Calculated properties

At the LDA level, GeSc4Te7 (P-3m1) shows a cell volume V of 326.9 Å³, a number of formula units Z of 1 and a volume per atom of 27.24 Å³. At the PBEsol level, rock-salt vanadium mononitride (Fm$\bar{3}$m, no. 225) shows a unit-cell volume (Z = 4) of 67.70 Å³ and a volume per atom of 8.463 Å³. At the LDA level, Fe$_3$CoPdMn (P3m1, no. 156) shows a unit cell volume of 67.23 Å³ and a number of atoms in the cell of 6. At the r2SCAN level, B33 nickel titanium shows a cell volume V (8 atoms) of 108.2 Å³. At the r²SCAN+rVV10 level, C$_{12}$H$_8$INO$_2$ (Fdd2, no. 43) shows a unit cell volume of 2072 Å³ and a number of atoms in the cell of 192. At the PBEsol level, BiAsTe$_3$ (P2$_1$/m, no. 11) shows a unit cell volume (10 atoms) of 319.0 Å³ and a volume per atom of 31.90 Å³. According to PET-OMat-S (machine-learned potential), AlB$_3$N$_2$AsP (Cm, no. 8) has a volume of the conventional unit cell (Z = 2) of 251.9 Å³. According to rev-vdW-DF2, GeBi$_2$Ga$_2$Te$_7$ (P3m1, no. 156) has a unit cell volume (12 atoms) of 359.3 Å³. According to r²SCAN+rVV10, YInTeSe (R3m, no. 160) has a unit cell volume (hexagonal axes) of 367.9 Å³, a number of atoms in the cell of 12 and a volume per atom of 30.66 Å³. At the r2SCAN level, Al2Hf5N3 (R-3m) shows a unit-cell volume (hexagonal axes) of 443.7 Å³ and a number of atoms in the cell of 30. According to PBEsol, FePt$_3$ (P4/mmm, no. 123) has a volume of the conventional unit cell (4 atoms) of 57.18 Å³ and a volume per atom of 14.29 Å³. According to HSE06, Ir$_2$Pb$_3$ (P$\bar{3}$m1, no. 164) (remark: doubtful: it relaxed to a cell whose proportions differ from the given one's by over 8%) has a conventional cell volume (Z = 1) of 109.3 Å³ and a volume per atom of 21.86 Å³. At the PBE level, diantimony trioxide (Sb$_2$O$_3$) (Cmc2$_1$, no. 36) shows a cell volume (20 atoms) of 417.2 Å³. According to r2SCAN, Ni3CuGa (Pnma) has a conventional cell volume (20 atoms) of 222.6 Å³. According to LDA, NaSnN (P63mc) has a cell volume of 99.49 Å³, a number of formula units Z of 2 and a volume per atom of 16.58 Å³. At the PBEsol level, Nb$_3$Co (Pm$\bar{3}$n, no. 223) shows a volume of the unit cell of 126.4 Å³ and a number of atoms in the cell of 8. According to PBEsol, SnGe (P6$_3$mc, no. 186) has a cell volume V of 114.1 Å³ and a number of atoms in the cell of 4. At the MEAM (force field) level, MnFeCo (P3m1) shows a unit cell volume (Z = 1) of 35.02 Å³. At the r2SCAN level, Ac$_8$(AsO$_3$)$_7$(AsO$_4$) (P1, no. 1) shows a unit-cell volume of 664.2 Å³ and a number of atoms in the cell of 41. According to PBE, SrCo$_2$As$_2$ (I4/mmm, no. 139) has a cell volume (Z = 2) of 183.1 Å³ and a volume per atom of 18.31 Å³. According to PET-OMat-S+D3(BJ) (machine-learned potential), Li$_2$TeIBr$_5$ (Cm, no. 8) has a conventional cell volume of 512.8 Å³ and a number of atoms in the cell of 18. At the PET-OMat-S (machine-learned potential) level, In$_2$TiF$_6$ (C2/m, no. 12) shows a unit cell volume (18 atoms) of 345.4 Å³. At the r²SCAN+SOC level, Ti$_2$Pt$_6$Cu$_3$Ag (Cm, no. 8) shows a unit cell volume of 345.4 Å³, a number of formula units Z of 2 and a volume per atom of 14.39 Å³. At the AM05 level, ferroelectric LN shows a unit-cell volume (hexagonal axes, 30 atoms) of 318.9 Å³.